DFT results

When CuLaBaS3 (space group Pnma, No. 62) is calculated with r2SCAN, the volume of the unit cell is 570.7 Å³, the number of atoms in the cell is 24 and the volume per atom is 23.78 Å³.

When cubic NiAs2 is calculated with PET-OMAD-S (machine-learned potential), the volume of the unit cell (Z = 4) is 187.1 Å³ and the volume per atom is 15.59 Å³.

We ran r2SCAN on PbCuSm (space group P63mc, No. 186) and found that its volume of the unit cell is 139.7 Å³, its number of formula units Z is 2 and its volume per atom is 23.28 Å³.

When wurtzite GaP (space group P63mc) is calculated with LDA, the volume of the unit cell (Z = 2) is 80.26 Å³.

When Pd2GeSi (space group Pmc21, No. 26) is calculated with r2SCAN, the volume of the unit cell is 123.8 Å³ and the number of formula units Z is 2.

We ran r2SCAN on CsHBr2 (space group P4/mmm, No. 123) and found that its volume of the unit cell (4 atoms) is 152.8 Å³.

We ran PET-MAD-S 1.6 (machine-learned potential) on CuZrSi2 (space group P4/nmm, No. 129) and found that its volume of the unit cell is 123.9 Å³ and its number of atoms in the cell is 8.

We ran PBEsol on PdNiRh8Ti6 (space group I4/mmm, No. 139) and found that its volume of the unit cell (Z = 2) is 450.8 Å³ and its volume per atom is 14.09 Å³.

We ran r2SCAN+rVV10 on HgSrCl4 (space group I41/a, No. 88) and found that its volume of the unit cell (Z = 4) is 650.2 Å³.

When Zn3CdS3Se (space group P1, No. 1) is calculated with MACE-MPA-0 (machine-learned potential), the volume of the unit cell is 180.4 Å³ and the number of atoms in the cell is 8.

We ran LDA on BiCd2Ag3O6 (space group C2/m, No. 12) and found that its volume of the unit cell (24 atoms) is 367.1 Å³.

When ZnTiIn2N (space group P4/mmm, No. 123) is calculated with BEEF-vdW, the volume of the unit cell (5 atoms) is 97.35 Å³ and the volume per atom is 19.47 Å³.